First-principles data

## (101̄1) hexagonal SmPdIn surface (space group P6̄2m)
r²SCAN results
γ_surf: 1.20 J m⁻²